We ran HSE06 multiphonon and radiative capture in SRH statistics on Ba in a 30 nm thick Ga₂₄In₁₂N₃₆ layer and found that its log10 of the SRH lifetime is -8.38 s.